DFT results

Calculations on Cs$_2$Se$_5$ (No. 12) with r2SCAN yield a unit-cell volume of 491.4 Å³ and a number of formula units Z of 2.
With MACE-MPA-0 (machine-learned potential), we obtain for Ta$_2$NbMo$_{13}$ (No. 123) a cell volume V (Z = 1) of 258.1 Å³ and a volume per atom of 16.13 Å³.
Calculations on Hf$_2$MnSi$_2$ (No. 12) with r2SCAN yield a unit cell volume of 322.6 Å³ and a number of atoms in the cell of 20.
Calculations on V2Se9 (C2/c) with r²SCAN+rVV10 yield a unit-cell volume of 1083 Å³ and a number of atoms in the cell of 44.